Calculated properties

Nd5Cu5O13 (P2/m) was studied in HSE06 (remark: 4f moments left out), where its sizes of the largest moments within atomic spheres (Cu) equals 0.88 μB.

monoclinic BaSn₃S₄ (Pm, no. 6) was studied in r²SCAN+rVV10, where its energy above hull equals 43 meV/atom, its cohesive energy equals 4.11 eV/atom, its density equals 4.89 g/cm³ and its formation energy with spin-orbit coupling equals -0.984 eV/atom.

cubic Pt₆AuSb (Fm3̄m, no. 225) was studied in PET-OMat-S (machine-learned potential), where its volume equals 16.5 Å³ per atom.

Within r2SCAN, tetragonal Ti₂Pd₃Ag (P4/mmm, no. 123) is found to have a volume of 15.8 Å³ per atom.

Im-3m Li(110) on P63/mmc Nb2GaC(0001), fit 2 was studied in r²SCAN+rVV10, where its work of separation equals 2.45 J/m², its shortest distance across equals 2.65 Å and its contact potential equals -1.08 eV.

tetragonal YSc₂InO (P4/mmm, no. 123) was studied in r2SCAN, where its elastic constant (C11) equals 158 GPa, its elastic constant (C12) equals 87.1 GPa, its elastic constant (C13) equals 51.4 GPa, its elastic constant (C33) equals 182 GPa, its elastic constant (C44) equals 55.1 GPa and its elastic constant (C66) equals 75.6 GPa.

rhombohedral NiPdTe₆ (R3̄, no. 148) was studied in r²SCAN+rVV10, where its states at the Fermi level per eV per atom of its element (Ni 3d) equals 0.36, its states at the Fermi level per eV per atom of its element (Pd 4d) equals 0.21, its states at the Fermi level per eV per atom of its element (Te 5s) equals 0.020 and its states at the Fermi level per eV per atom of its element (Te 5p) equals 0.40.

Within r2SCAN, PrPdIn (P-62m) is found to have a plasma energy of 3.5 eV, a root mean square Fermi speed of 0.31 ×10⁶ m/s, a states of both spins at Fermi level of 1.16 per eV per atom, an electron phonon coupling lambda of 1.11, a transport electron phonon coupling of 0.96 and a phonon energy below which half of the transport coupling lies of 11 meV.

Positive charge carriers (holes) in monoclinic TaNbO₅ (Cc, no. 9) was studied in HSE06 + spin-orbit coupling, where its Seebeck coefficient at 300 K (doping 1e+18 per cm³) equals 638 μV/K, its Seebeck coefficient at 300 K (doping 1e+19 per cm³) equals 440 μV/K, its Seebeck coefficient at 300 K (doping 1e+20 per cm³) equals 251 μV/K and its Seebeck coefficient at 300 K (doping 1e+21 per cm³) equals 111 μV/K.

monoclinic C₁₄H₉CuNO₅ (P2₁, no. 4) was studied in HSE06, where its sizes of the largest moments within atomic spheres (Cu) equals 0.76 μB.

cubic Sr₃PBr₃ (Pm3̄m, no. 221) was studied in r2SCAN, where its lowest optical phonon at the zone centre (negative if imaginary) equals 34.54 cm⁻¹, its mean lattice thermal conductivity at 300 K equals 1.498 W/(m K) and its mean lattice thermal conductivity at 300 K with a single isotope of each element equals 1.503 W/(m K).

rhombohedral CaPdAgGa (R3m, no. 160) was studied in r2SCAN (remark: doubtful: two programs disagree under PBEsol), where its lattice constant c equals 14.74 Å.

Within r2SCAN, L21 MnIr₂Al (remark: without LO-TO splitting) is found to have a top optical phonon of 317 cm⁻¹.

Within r2SCAN, orthorhombic YAlB₄ (Cmmm, no. 65) is found to have a bulk modulus of 181 GPa.

Within r2SCAN, monoclinic Bi₅CuS₈ (C2, no. 5) (evaluated at temperature T = 300 K) is found to have a cubic forces at classical thermal displacements percent of harmonic of 21, a four phonon percent of heat carrying phonons scattering of 14 and a tunnelling percent of conductivity of 28.

Within r²SCAN+U, monoclinic Ba₂CePuO₆ (P2₁/c, no. 14) is found to have a volume of 17.0 Å³ per atom.

Within r²SCAN+D3(BJ), monoclinic In₂Ga₂STe₃ (Pm, no. 6) (remark: doubtful) is found to have a mean electron mass of 0.22 electron masses.

Within r2SCAN, tetragonal Co₉Si₄B₂ (I4̄2m, no. 121) is found to have a site moments (Si) of -0.04 μB and a site moments (B) of -0.03 μB.

monoclinic Ba₃Al₂P₄ (C2/c, no. 15) was studied in r²SCAN+rVV10, where its mean on site force constant (Ba) equals 66 N/m, its mean on site force constant (Al) equals 145 N/m and its mean on site force constant (P) equals 116 N/m.

Within a dielectric-dependent hybrid + spin-orbit coupling, β-(In₀.₁₂₅Ga₀.₈₇₅)₂O₃/β-AlIn₀.₅Ga₀.₅O₃ on a (010) β-Al₀.₅In₀.₅GaO₃ substrate (remark: this method failed a lab check: barrier for holes) is found to have a hole barrier from the first layer into the second of 0.0372 eV.

Within r2SCAN, Sr2Cu2In (Cmmm) is found to have a volume of 26.1 Å³ per atom.

orthorhombic RbTiO(PO₄) (Pna2₁, no. 33) was studied in PBE, where its energy of formation equals -2.60 eV per atom.

Within r²SCAN+rVV10, delta-GeS2 (I41/acd) (at 300 K) is found to have a lattice thermal conductivity within one 100 nm grain (a) of 1.3 W/(m K), a lattice thermal conductivity within one 100 nm grain (b) of 1.3 W/(m K) and a lattice thermal conductivity within one 100 nm grain (c) of 1.6 W/(m K).

Within r2SCAN, tetragonal ScRh₂Si₂ (101) (I4/mmm, no. 139) (terminated by Rh over Si and, on the other side, terminated by Sc over Rh) is found to have a mean surface energy of 2.11 J/m² and a mean tensile surface stress averaged over directions of 0.8 N/m.

Within r2SCAN, tetragonal CoCrN₂ (I4̄2d, no. 122) is found to have a shear modulus of 58.6 GPa, a Young's modulus of 160 GPa, a Poisson ratio of 0.36, a density of 5.56 g/cm³, a hydrostatic bulk modulus of 193 GPa and a universal anisotropy index of 0.66.

HfSb (P63/mmc) was studied in r2SCAN, where its states at the Fermi level per eV per atom of its element (Hf 5d) equals 0.93, its states at the Fermi level per eV per atom of its element (Sb 5s) equals 0.003 and its states at the Fermi level per eV per atom of its element (Sb 5p) equals 0.042.

hexagonal Zr₂Co₃Cu (P6₃/mmc, no. 194) was studied in r²SCAN + spin-orbit coupling, where its orbital moments (spins along c, Co) equals 0.066 μB and its orbital moments (spins along a, Co) equals 0.077 μB.

Within r²SCAN+U+rVV10, triclinic TlSrFe₂Br₈ (P1, no. 1) is found to have an effective density of valence states at 300 K of 6.9e+20 per cm³, a distance to the next valence band of its spin of 0.66 eV and a distance to the valence top of the other spin of 0.58 eV.

Within r²SCAN+U shifted to the HSE06 gap, rhombohedral BiCrO₃ (R3̄c, no. 167) is found to have a computed onset above band gap of 0.10 eV, an onset of direct absorption at 10 per μm of 3.36 eV, a direct absorption at 589 nm of 0.00 per μm and an efficiency of an ideal solar cell 0.5 μm thick by direct absorption of 7.4 %.

monolayer WSSe (Se side down) on IrTe2 was studied in r²SCAN+rVV10, where its unrelaxed work of separation equals 0.323 J/m², its spacing equals 3.448 Å, its work function of the contact equals 5.098 eV and its change of vacuum level on adding the sheet equals 0.335 eV.

Within HSE06, CaSiF6 (R-3) is found to have a computed least direct gap of 10.20 eV and a computed band gap with spin-orbit coupling of 10.15 eV.

βII-Li₂MnSiO₄ (110) (terminated by Mn over O, from the bulk band edges) was studied in r²SCAN+U, where its surface electron affinity equals 0.88 eV.